Calculated properties

compound & space group & method & states at the Fermi level [per eV per atom] \\
\hline
Ga$_{12}$PtZn$_{6}$ & R$\bar{3}$ & r2SCAN & 0.33 \\
FGeLaZn & P4/nmm & r2SCAN & 0.071 \\
NbSn$_{2}$Ta$_{5}$ & P$\bar{4}$m2 & r2SCAN & 1.16 \\
BaRh$_{2}$Zn$_{3}$ & Cmcm & r2SCAN & 0.36 \\
LiO$_{8}$Ru$_{2}$Sr & C2/m & r2SCAN & 0.32 \\
Pt2HfIn & P63/mmc & r2SCAN & 0.46 \\
In & P63/mmc & r2SCAN & 0.39 \\
ZrRhPtAu & Pmmm & r2SCAN & 0.098 \\
Gd2Mg3Ni2 & Cmmm & r2SCAN & 0.56 \\
Ni$_{3}$Pt$_{4}$Ti & I4/mmm & r2SCAN & 0.96 \\
CaMg2Au8 & C2/m & r2SCAN & 0.24 \\
Ba$_{3}$PtSr & C2/m & r²SCAN+rVV10 & 0.64 \\
UPd2Ga & Pnma & r2SCAN & 0.56 \\
Ca$_{5}$La & P$\bar{6}$m2 & r2SCAN & 0.46 \\
MnIrSe4 & P2/m & r²SCAN+rVV10 & 0.39 \\
CsEuMgSe$_{3}$ & Cmcm & r²SCAN+rVV10 & 0.41 \\
Ga$_{3}$La$_{3}$Mn & C2/m & r2SCAN & 0.66 \\
Rh$_{4}$Sc & I4/m & r2SCAN & 0.99 \\
Al$_{3}$NiRh$_{2}$ & P4/mmm & r2SCAN & 0.43 \\
Zr4Ni2H9 & P-1 & r2SCAN & 0.30 \\
Ni$_{10}$P$_{3}$Sn$_{5}$ & P$\bar{1}$ & r2SCAN & 0.39 \\
La3Co2Ni4 & C2/m & r2SCAN & 0.49 \\
Ba$_{3}$Pt$_{7}$Sn$_{2}$ & R$\bar{3}$m & r2SCAN & 0.36 \\
Ba$_{5}$In$_{2}$Sn$_{5}$ & C2/m & r2SCAN & 0.19 \\